Calculated properties

r2SCAN predicts that MnCo₃Te₄ [No. 215] has a mean on site force constant (Co) of 101 N/m, a mean on site force constant (Mn) of 108 N/m and a mean on site force constant (Te) of 110 N/m.
r2SCAN+rVV10 gives BiSe₂ [No. 12] a mean on site force constant (Bi) of 93 N/m and a mean on site force constant (Se) of 89 N/m.
r2SCAN gives B20 CoGe [P213] a mean on site force constant (Co) of 149 N/m and a mean on site force constant (Ge) of 173 N/m.
r2SCAN+U predicts that Co3B7O13I [R3c] has a mean on site force constant (Co) of 144 N/m, a mean on site force constant (B) of 533 N/m, a mean on site force constant (O) of 422 N/m and a mean on site force constant (I) of 75 N/m.
r2SCAN gives Cu₂BaS₂ [No. 139] a mean on site force constant (Ba) of 59 N/m, a mean on site force constant (Cu) of 40 N/m and a mean on site force constant (S) of 100 N/m.
r2SCAN+rVV10 gives InCaBr₃ [No. 63] a mean on site force constant (Ca) of 82 N/m, a mean on site force constant (In) of 19 N/m and a mean on site force constant (Br) of 43 N/m.
r2SCAN predicts that RhKCs₂F₆ [No. 225] has a mean on site force constant (Cs) of 32 N/m, a mean on site force constant (K) of 66 N/m, a mean on site force constant (Rh) of 596 N/m and a mean on site force constant (F) of 110 N/m.
r2SCAN predicts that Ti₂Zn₃O₇ [No. 36] has a mean on site force constant (Zn) of 141 N/m, a mean on site force constant (Ti) of 299 N/m and a mean on site force constant (O) of 196 N/m.
r2SCAN predicts that Zn₂SiS₄ [No. 121] has a mean on site force constant (Zn) of 108 N/m, a mean on site force constant (Si) of 313 N/m and a mean on site force constant (S) of 170 N/m.
r2SCAN+U predicts that NbFeMg₂O₆ [No. 146] has a mean on site force constant (Mg) of 167 N/m, a mean on site force constant (Fe) of 249 N/m, a mean on site force constant (Nb) of 500 N/m and a mean on site force constant (O) of 211 N/m.
r2SCAN gives SrAu₂S₄O₁₆ [No. 70] a mean on site force constant (Sr) of 105 N/m, a mean on site force constant (Au) of 469 N/m, a mean on site force constant (S) of 1196 N/m and a mean on site force constant (O) of 377 N/m.
r2SCAN predicts that Ga₃Nb₅ [No. 140] has a mean on site force constant (Nb) of 173 N/m and a mean on site force constant (Ga) of 168 N/m.